* CoPtO$_{2}$ (space group R$\bar{3}$m, No. 166): r2SCAN standard entropy at 298.15 K 66.48 J/(mol K)
* GaB$_{2}$NSb$_{2}$ (space group P3m1, No. 156): r2SCAN standard entropy at 298.15 K 126.84 J/(mol K)